Formula; Space group; System; Theory; Result
InTa(PO4)2(SO4); Cc; point defect Ta_i; r2SCAN with HSE06 band edges; "number of unpaired electrons (q = +3) 0.00; number of unpaired electrons (q = +1) 0.00; number of unpaired electrons (q = 0) 1"
lithium bismuth cobalt oxide (Li4BiCoO6); C2; -; r2SCAN+U; "average partial charge on lithium by Bader partitioning 0.90 e; average partial charge on bismuth by Bader partitioning 2.53 e; average partial charge on cobalt by Bader partitioning 1.48 e; average partial charge on oxygen by Bader partitioning -1.27 e"